Q: What does DFT (r2SCAN) give for LiTb5Sn3 (space group P63/mcm)?
A: The ΔE<sub>hull</sub> is 68 meV atom⁻¹, the DOS(E<sub>F</sub>) is 0.57 per eV per atom, the Sommerfeld parameter γ from the bare DOS at E<sub>F</sub> is 12.15 mJ/(mol K²), the density ρ is 7.96 g/cc, the total magnetic moment μ<sub>tot</sub> excluding 4f electrons is 2.96 μB per formula unit and the E<sub>form</sub> (SOC) is -0.692 eV atom⁻¹.

Q: What does DFT (r2SCAN) give for Ni2AuTe3 (space group P-3m1)?
A: The ΔE<sub>hull</sub> is 79 meV atom⁻¹, the cohesive energy E<sub>c</sub> is 3.36 eV atom⁻¹, the DOS(E<sub>F</sub>) is 0.33 per eV per atom, the Sommerfeld parameter γ from the bare DOS at E<sub>F</sub> is 4.74 mJ/(mol K²), the density ρ is 8.99 g/cc and the E<sub>form</sub> (SOC) is -0.092 eV atom⁻¹.

Q: What does DFT (r2SCAN) give for tetragonal HfTa<sub>3</sub>Mn<sub>4</sub> (space group P4/mmm, no. 123)?
A: The ΔE<sub>hull</sub> is 49 meV atom⁻¹, the cohesive energy E<sub>c</sub> is 5.48 eV atom⁻¹, the DOS(E<sub>F</sub>) is 0.56 per eV per atom, the Sommerfeld parameter γ from the bare DOS at E<sub>F</sub> is 10.64 mJ/(mol K²), the density ρ is 13.52 g/cc and the E<sub>form</sub> (SOC) is -0.105 eV atom⁻¹.

Q: What does DFT (r2SCAN) give for tetragonal MnFe<sub>4</sub>Ni<sub>15</sub> (space group P4/mmm, no. 123)?
A: The ΔE<sub>hull</sub> is 0.0 meV atom⁻¹, the cohesive energy E<sub>c</sub> is 4.73 eV atom⁻¹, the DOS(E<sub>F</sub>) is 0.52 per eV per atom, the Sommerfeld parameter γ from the bare DOS at E<sub>F</sub> is 24.6 mJ/(mol K²) and the density ρ is 8.82 g/cc.

Task: estimate the DFT (r2SCAN) result for Ti3Pd2Sn3 (space group P-62m).
Answer: ΔE<sub>hull</sub> 110 meV atom⁻¹, cohesive energy E<sub>c</sub> 4.46 eV atom⁻¹, DOS(E<sub>F</sub>) 0.51 per eV per atom, Sommerfeld parameter γ from the bare DOS at E<sub>F</sub> 9.60 mJ/(mol K²), density ρ 8.06 g/cc and E<sub>form</sub> (SOC) -0.457 eV atom⁻¹

Q: What does DFT (r2SCAN) give for Sc5Co2Bi (space group I4/mcm)?
A: The ΔE<sub>hull</sub> is 57 meV atom⁻¹, the cohesive energy E<sub>c</sub> is 4.33 eV atom⁻¹, the DOS(E<sub>F</sub>) is 0.45 per eV per atom, the Sommerfeld parameter γ from the bare DOS at E<sub>F</sub> is 8.48 mJ/(mol K²), the density ρ is 5.52 g/cc and the E<sub>form</sub> (SOC) is -0.332 eV atom⁻¹.

Q: What does DFT (r2SCAN) give for tetragonal AcCuGa<sub>6</sub> (space group P4/mmm, no. 123)?
A: The ΔE<sub>hull</sub> is 0.0 meV atom⁻¹, the cohesive energy E<sub>c</sub> is 3.47 eV atom⁻¹, the DOS(E<sub>F</sub>) is 0.20 per eV per atom, the Sommerfeld parameter γ from the bare DOS at E<sub>F</sub> is 3.76 mJ/(mol K²), the density ρ is 7.66 g/cc and the E<sub>form</sub> (SOC) is -0.410 eV atom⁻¹.

Task: estimate the r2SCAN+rVV10 result for monoclinic Ba<sub>6</sub>Sb<sub>2</sub>PSe (space group P2<sub>1</sub>/c, no. 14).
Answer: ΔE<sub>hull</sub> 75 meV atom⁻¹, cohesive energy E<sub>c</sub> 3.93 eV atom⁻¹, DOS(E<sub>F</sub>) 0.33 per eV per atom, Sommerfeld parameter γ from the bare DOS at E<sub>F</sub> 7.9 mJ/(mol K²), density ρ 4.62 g/cc and E<sub>form</sub> (SOC) -1.411 eV atom⁻¹

Q: What does DFT (r2SCAN) give for Ca2Cu4ZnGa3 (space group P-4m2)?
A: The ΔE<sub>hull</sub> is 35 meV atom⁻¹, the cohesive energy E<sub>c</sub> is 3.27 eV atom⁻¹, the DOS(E<sub>F</sub>) is 0.45 per eV per atom, the Sommerfeld parameter γ from the bare DOS at E<sub>F</sub> is 10.7 mJ/(mol K²) and the density ρ is 5.80 g/cc.

Task: estimate the DFT (r2SCAN) result for PuPd2PH (space group Cmcm).
Answer: ΔE<sub>hull</sub> 42 meV atom⁻¹, cohesive energy E<sub>c</sub> 4.18 eV atom⁻¹, DOS(E<sub>F</sub>) 0.68 per eV per atom, Sommerfeld parameter γ from the bare DOS at E<sub>F</sub> 7.95 mJ/(mol K²), density ρ 10.77 g/cc and E<sub>form</sub> (SOC) -0.735 eV atom⁻¹

Task: estimate the DFT (r2SCAN) result for tetragonal Ca<sub>5</sub>Ag<sub>4</sub>Ga (space group P4/mmm, no. 123).
Answer: ΔE<sub>hull</sub> 34 meV atom⁻¹, cohesive energy E<sub>c</sub> 2.79 eV atom⁻¹, DOS(E<sub>F</sub>) 0.62 per eV per atom, Sommerfeld parameter γ from the bare DOS at E<sub>F</sub> 14.7 mJ/(mol K²) and density ρ 4.68 g/cc

Task: estimate the DFT (r2SCAN) result for La2RhIr3Si4 (space group P-4m2).
Answer: ΔE<sub>hull</sub> 21 meV atom⁻¹, cohesive energy E<sub>c</sub> 6.44 eV atom⁻¹, DOS(E<sub>F</sub>) 0.54 per eV per atom, Sommerfeld parameter γ from the bare DOS at E<sub>F</sub> 12.8 mJ/(mol K²), density ρ 10.09 g/cc and E<sub>form</sub> (SOC) -1.105 eV atom⁻¹

Q: What does DFT (r2SCAN) give for tetragonal Sc<sub>3</sub>RhGa<sub>12</sub> (space group P4/mmm, no. 123)?
A: The ΔE<sub>hull</sub> is 90 meV atom⁻¹, the cohesive energy E<sub>c</sub> is 3.65 eV atom⁻¹, the DOS(E<sub>F</sub>) is 0.38 per eV per atom, the Sommerfeld parameter γ from the bare DOS at E<sub>F</sub> is 14.4 mJ/(mol K²) and the density ρ is 6.80 g/cc.

Task: estimate the DFT (r2SCAN) result for monoclinic Y<sub>3</sub>In<sub>2</sub>Al<sub>4</sub> (space group C2/m, no. 12).
Answer: ΔE<sub>hull</sub> 50 meV atom⁻¹, cohesive energy E<sub>c</sub> 4.04 eV atom⁻¹, DOS(E<sub>F</sub>) 0.35 per eV per atom, Sommerfeld parameter γ from the bare DOS at E<sub>F</sub> 7.47 mJ/(mol K²) and density ρ 5.00 g/cc

Task: estimate the DFT (r2SCAN) result for tetragonal Fe<sub>5</sub>Se<sub>4</sub> (space group I4/m, no. 87).
Answer: ΔE<sub>hull</sub> 100 meV atom⁻¹, cohesive energy E<sub>c</sub> 3.98 eV atom⁻¹, DOS(E<sub>F</sub>) 0.38 per eV per atom, Sommerfeld parameter γ from the bare DOS at E<sub>F</sub> 8.10 mJ/(mol K²) and density ρ 6.44 g/cc

Q: What does DFT (r2SCAN) give for Ti3Nb2Ga2 (space group R-3m)?
A: The ΔE<sub>hull</sub> is 79 meV atom⁻¹, the cohesive energy E<sub>c</sub> is 4.99 eV atom⁻¹, the DOS(E<sub>F</sub>) is 1.05 per eV per atom, the Sommerfeld parameter γ from the bare DOS at E<sub>F</sub> is 17.29 mJ/(mol K²) and the density ρ is 6.70 g/cc.